Simulation summary

TlSn2Se3 (Immm)
functional: r2SCAN+rVV10, from the Fermi surface
average unscreened plasma frequency: 4.19 eV

YTe3 (Cmcm)
functional: r2SCAN+rVV10, from the Fermi surface
average unscreened plasma frequency: 6.02 eV

WC-type ZrSe (P-6m2)
functional: r2SCAN, from the Fermi surface
average unscreened plasma frequency: 1.06 eV